| Formula | Symmetry | Method | Formation energy referenced to the P4/nbm phases of BaCaTe4 and SrCaTe4 [meV atom⁻¹] |
|---|---|---|---|
| BaSrCa2Te8 | P422 | PBEsol | 1.816 |